Formula	Symmetry	Method	Atomic volume [Å³ per atom]
orthorhombic PtNiVNb	Pmmm	DFT-r2SCAN	14.0